First-principles data

## orthorhombic Cr3CAs(130) surface (space group Cmcm, no. 63)
r2SCAN results
E_surf: 1.13 J m⁻²

## SrCaO2 (space group I41/amd), (001) surface, ending in O over SrCa
r2SCAN results
E_surf: 0.69 J m⁻²

## Cd4BeTe5 (space group I-4), (210) surface, ending in Te over Cd4BeTe3
r²SCAN+rVV10 results
E_surf: 0.40 J m⁻²

## rhombohedral ordered Ba1.75Ca0.25MnFeO6(10-11) surface (space group R3m, no. 160)
r2SCAN results
E_surf: 1.02 J m⁻²

## tetragonal Pb2InCu(207) surface (space group P4/nmm, no. 129)
r2SCAN results
E_surf: 0.37 J m⁻²

## Rb2PdSe2 (space group Immm), (011) surface, ending in Rb over Se
r²SCAN+rVV10 results
E_surf: 0.37 J m⁻²

## orthorhombic TiGeSi(010) surface (space group Cmcm, no. 63), terminated by Ge over Ti
r2SCAN results
E_surf: 1.16 J m⁻²

## tetragonal CuAg2AsSe4(213) surface (space group I-42m, no. 121)
r²SCAN+rVV10 results
E_surf: 0.42 J m⁻²

## trigonal BiMnCsCl6(11-20) surface (space group P312, no. 149), 10.2 Å film
MACE-MPA-0 (machine-learned potential) results
E_surf: 0.16 J m⁻²

## V4Pd (space group Fmmm), (010) surface, 8.5 Å film
MEAM (force field) results
E_surf: 2.53 J m⁻²

## cubic BiRb3(110) surface (space group Fm-3m, no. 225), 15.8 Å film
SevenNet-0 (machine-learned potential) results
E_surf: 0.05 J m⁻²

## NaICl2 (space group P63/mmc), (10-10) surface, 7.6 Å film
r2SCAN results
E_surf: 0.09 J m⁻²

## monoclinic Pb4MgSe5(010) surface (space group C2/m, no. 12), 8.4 Å film
PBEsol results
E_surf: 0.37 J m⁻²

## rhombohedral Zr4MgC3(0001) surface (space group R-3m, no. 166)
r2SCAN results
E_surf: 1.31 J m⁻²

## Nb5S2 (space group I4/mmm), (001) surface, ending in S over Nb
r²SCAN+rVV10 results
E_surf: 0.36 J m⁻²

## hexagonal Ga2S (digallium monosulfide) (space group P63/mmc, no. 194), (11-22)-oriented surface
r²SCAN+rVV10 results
E_surf: 0.23 J m⁻²